{"compound": "Ti2ReHg", "space_group": "P4/mmm", "method": "r²SCAN", "unscreened Drude ħω_p [eV]": 3.95, "lowest principal unscreened plasma frequency [eV]": 3.86, "lowest plasmon energy ħω_pl [eV]": 13.79, "fraction of incident sunlight absorbed by an opaque specimen [%]": 47, "T_lum (film thickness 10 nm) [%]": 21, "spectral extent of optical hyperbolicity [eV]": 0.00}
{"compound": "ordered Ba0.5Ca0.5PtSn", "space_group": "P-3m1", "method": "r²SCAN", "unscreened Drude ħω_p [eV]": 4.26, "lowest principal unscreened plasma frequency [eV]": 1.68, "lowest plasmon energy ħω_pl [eV]": 11.00, "fraction of incident sunlight absorbed by an opaque specimen [%]": 47, "T_lum (film thickness 10 nm) [%]": 33, "spectral extent of optical hyperbolicity [eV]": 0.06}
{"compound": "Sc2Pd5Au", "space_group": "Pbam", "method": "r²SCAN", "unscreened Drude ħω_p [eV]": 4.01, "lowest principal unscreened plasma frequency [eV]": 3.84, "lowest plasmon energy ħω_pl [eV]": 9.46, "fraction of incident sunlight absorbed by an opaque specimen [%]": 45, "T_lum (film thickness 10 nm) [%]": 9, "spectral extent of optical hyperbolicity [eV]": 0.00}
{"compound": "Pt6SnY", "space_group": "P4/mmm", "method": "r²SCAN", "unscreened Drude ħω_p [eV]": 3.81, "lowest principal unscreened plasma frequency [eV]": 3.72, "lowest plasmon energy ħω_pl [eV]": 13.21, "fraction of incident sunlight absorbed by an opaque specimen [%]": 43, "T_lum (film thickness 10 nm) [%]": 16, "spectral extent of optical hyperbolicity [eV]": 0.00}
{"compound": "Au4Y5Zn", "space_group": "P4/mmm", "method": "r²SCAN", "unscreened Drude ħω_p [eV]": 4.57, "lowest principal unscreened plasma frequency [eV]": 3.93, "lowest plasmon energy ħω_pl [eV]": 12.16, "localised surface plasmon Q factor (−ε_1/ε_2) for 633 nm light": 0.31, "fraction of incident sunlight absorbed by an opaque specimen [%]": 40, "T_lum (film thickness 10 nm) [%]": 45}
{"compound": "Al2Au3Pd2", "space_group": "C2/m", "method": "r²SCAN", "unscreened Drude ħω_p [eV]": 6.94, "lowest principal unscreened plasma frequency [eV]": 6.29, "localised surface plasmon Q factor (−ε_1/ε_2) for 633 nm light": 1.1, "fraction of incident sunlight absorbed by an opaque specimen [%]": 30, "T_lum (film thickness 10 nm) [%]": 41, "spectral extent of optical hyperbolicity [eV]": 0.00}
{"compound": "Mg", "space_group": "P6_3/mmc", "method": "r²SCAN", "unscreened Drude ħω_p [eV]": 7.51, "lowest principal unscreened plasma frequency [eV]": 7.21, "lowest plasmon energy ħω_pl [eV]": 10.82, "localised surface plasmon Q factor (−ε_1/ε_2) for 633 nm light": 3.7, "fraction of incident sunlight absorbed by an opaque specimen [%]": 8, "T_lum (film thickness 10 nm) [%]": 26}
{"compound": "Cu2NaP2Y", "space_group": "P-3m1", "method": "r²SCAN", "unscreened Drude ħω_p [eV]": 2.33, "lowest principal unscreened plasma frequency [eV]": 1.46, "lowest plasmon energy ħω_pl [eV]": 0.75, "energy width of the transparent range above the plasmon [eV]": 0.52, "fraction of incident sunlight absorbed by an opaque specimen [%]": 63, "T_lum (film thickness 10 nm) [%]": 28}